Calculated properties

Task: estimate the r²SCAN result for B3 aluminum monophosphide.
Answer: calculated E$_g$ 1.94 eV
Experiment gives it a band gap of 2.43 eV (zincblende, 300 K, indirect).

Q: What does r²SCAN give for Ba2RhH5 in I4mm?
A: The ρ$_{calc}$ is 4.90 g/cc and the cohesive energy of the solid is 3.29 eV/atom.